## Cs2GeI2Br4 (Cmmm)
HSEsol results
total spin moment: 0.00 μB per formula unit

## UPt4Sn (F-43m)
PBEsol results
remark: another spin order may be lower
total spin moment: 2.07 μB per formula unit

## CsNiFeF6 (Imma)
r2SCAN+U results
total spin moment: 3.00 μB per formula unit

## CrYF6 (Fm-3m, #225)
HSE06 results
remark: other calculations of this phase find no net moment
total spin moment: 3.00 μB per formula unit

## RbNa2Zn3As3 (P6322)
r²SCAN results
total spin moment: 0.00 μB per formula unit

## Rh2Fe6N (Cmmm, #65)
r²SCAN results
total spin moment: 20.26 μB per formula unit

## full-Heusler AlCrRu2
r²SCAN results
total spin moment: 0.00 μB per formula unit

## Co6La2Ca3 (R-3m, #166)
PBEsol results
remark: the magnetic order is undecided
total spin moment: 0.00 μB per formula unit

## BiTh2SrSb2 (P-3m1, #164)
r2SCAN+rVV10 results
total spin moment: 0.00 μB per formula unit

## CoKS2 (R-3m, #166)
PBE results
total spin moment: 0.00 μB per formula unit

## PdRhZr2 (P4/mmm, #123)
r²SCAN results
total spin moment: 0.00 μB per formula unit

## Mo2Cr21C6 (Fm-3m)
r²SCAN results
remark: the magnetic order is undecided
total spin moment: 1.24 μB per formula unit

## Be12PtLa (Fm-3c, #226)
r2SCAN+rVV10 results
total spin moment: 0.00 μB per formula unit

## CuNi2Co2 (P-3m1, #164)
r²SCAN results
remark: other calculations of this phase find no net moment
total spin moment: 4.86 μB per formula unit

## PbSb3OSe3SF (C2/m)
HSE06+D3 results
total spin moment: 0.00 μB per formula unit

## ferroelectric KH2AsO4
r2SCAN+rVV10 results
total spin moment: 0.00 μB per formula unit

## bridgmanite (MgSiO3) (Pnma, #62)
r²SCAN results
total spin moment: 0.00 μB per formula unit

## pyrochlore Hf2La2O7 (Fd-3m, #227)
HSE06 results
total spin moment: 0.00 μB per formula unit

## Ta28O33 (P4/mmm)
r²SCAN results
total spin moment: 0.00 μB per formula unit

## normal spinel TiFe2O4
optB88-vdW results
remark: other calculations of this phase find no net moment
total spin moment: 8.00 μB per formula unit

## MnGeTe2 (R-3m, #166)
r²SCAN results
total spin moment: 0.00 μB per formula unit

## FeSr2O3Br (P4/nmm, #129)
r2SCAN+U+rVV10 results
total spin moment: 0.00 μB per formula unit

## AlKSiO4 (R3, #146)
r²SCAN results
total spin moment: 0.00 μB per formula unit

## InKTe2 (I4/mcm, #140)
r2SCAN+rVV10 results
total spin moment: 0.00 μB per formula unit

## PtLi2S3 (C2/m, #12)
r²SCAN results
total spin moment: 0.00 μB per formula unit

## Cu9Sc2Ca (R-3m, #166)
r²SCAN results
total spin moment: 0.00 μB per formula unit

## InMnFrF6 (Imma, #74)
r2SCAN+U results
total spin moment: 0.00 μB per formula unit

## UNaF6 (R-3, #148)
PBEsol+SOC results
remark: another spin order may be lower
total spin moment: 0.77 μB per formula unit

## SmTe3 (Cmcm, #63)
r2SCAN+D4 results
remark: 4f moments left out
total spin moment: 0.00 μB per formula unit

## Ca3P2 (C2/m, #12)
r²SCAN results
total spin moment: 0.00 μB per formula unit

## W2Br3Cl3 (Amm2, #38)
r2SCAN+U+rVV10 results
total spin moment: 0.00 μB per formula unit

## Fe7Ge5O18 (P1, #1)
r2SCAN+U+rVV10 results
remark: the magnetic order is undecided
total spin moment: 4.00 μB per formula unit